DFT results

[Meep, on r2SCAN with the gap of HSE06] Zr2CoCuGe2 [I-42d]: wire-grid extinction ratio at 365 nm = 47.5 dB, wire-grid transmittance at 365 nm = 60 %
[Meep, on r2SCAN+U with the gap of HSE06] FeIr3O6 [R3, no. 146]: wire-grid extinction ratio at 365 nm = 24.0 dB, wire-grid transmittance at 365 nm = 68 %
[Meep, on r2SCAN] YPd12Bi3 [P4/mmm, no. 123]: wire-grid extinction ratio at 365 nm = 25.7 dB, wire-grid transmittance at 365 nm = 67 %
[Meep, on r2SCAN+U with the gap of HSE06] HfVO4 [P2/c, no. 13]: wire-grid extinction ratio at 365 nm = 0.6 dB, wire-grid transmittance at 365 nm = 95 %